Calculations on La2CoRu [P21/m] with r2SCAN yield a ħω_p of 1.81 eV, an RMS Fermi velocity of 2.11 ×10⁵ m/s, a ρλ of 36.3 ×10⁻¹⁶ Ω m², a ħω_p,min of 1.27 eV, a maximum plasma frequency of 2.22 eV and an electrical resistivity times electron mean free path (ρ·λ) for transport along the best axis of 25.1 ×10⁻¹⁶ Ω m².
With rev-vdW-DF2, we obtain for F4INO [I4cm] (external pressure of 1 GPa) (remark: doubtful) a harmonic mean of the directional hole effective masses of 6.662 m_e.
Calculations on electron carriers in cubic BaO3Zr [Pm-3m] with r2SCAN with spin–orbit coupling yield a S (600 K, doping 1e+18 cm⁻³) of -634 μV/K, a S (600 K, doping 1e+19 cm⁻³) of -437 μV/K, a S (600 K, doping 1e+20 cm⁻³) of -247 μV/K and a S (600 K, doping 1e+21 cm⁻³) of -98 μV/K.
With r2SCAN, we obtain for GeIrO2 [P-3] a density ρ of 7.66 g/cm³, an energy above the lowest-energy combination of other phases of 323 meV/atom, a cohesion energy of 5.21 eV per atom and a density of states at the Fermi energy of 0.33 per eV per atom.
With r2SCAN, we obtain for Ru2MnAl [P4/mmm] a K0 of 216 GPa.
Calculations on NpO3Tl [P4/mbm] with r2SCAN+U yield a convex hull distance ΔE_hull of 42 meV/atom and a density ρ of 9.94 g/cm³.
Calculations on Cu2La4O [I4/mmm] with r2SCAN yield a ρλ product along the least favorable axis of 64.9 ×10⁻¹⁶ Ω m².
Calculations on Cu4FePd15 [P4/mmm] with r2SCAN yield a magnetic moment per atom of 0.00 μB per atom.
With r2SCAN, we obtain for Ag4La5Pd [P4/mmm] a principal component of the electric field gradient at the palladium site of -0.67 ×10²¹ V/m², a quadrupole asymmetry parameter for palladium of 0.00, an absolute value of eQV_zz/h at the palladium nucleus of 10.7 MHz and a maximum palladium nuclear quadrupole resonance (NQR) frequency of 3.22 MHz.
With r2SCAN, we obtain for TiTa2Pt [P42/mmc] a calculated bandgap of 0.00 eV.
Calculations on F7K2Pu2 [Cmmm] with r2SCAN yield a formation enthalpy of -3.58 eV per atom.
With r2SCAN+rVV10, we obtain for BaCaGaRh [R3m] a formation enthalpy of -0.48 eV per atom.
With r2SCAN with HSE06 band edges, we obtain for a Li substitutional on Zn in Bi6O15P2Zn [C2] a number of unpaired electrons (q = +2) of 1, a number of unpaired electrons (q = +1) of 0.00 and a number of unpaired electrons (q = -1) of 0.00.
With HSE06, we obtain for Au6Cu [P4/mmm] a wavenumber of the lowest-lying optical phonon at the Brillouin zone centre (negative if imaginary) of 52.32 cm⁻¹.
Calculations on the (110) surface of epsilon-Bi2O3 [Pccn] (ending in BiO over BiO and 2 O) with r2SCAN yield a surface energy per unit area of 0.20 J/m².
Calculations on antisite S on the Hg sublattice in CdHg3S4 [Pmn21] (4b position, fractional coordinates 0.25, 0.33, 0.5, optimal growth conditions for forming the defect) with r2SCAN+rVV10 with HSE06 band edges (remark: further charges may be stable) yield a midgap formation energy of 1.44 eV.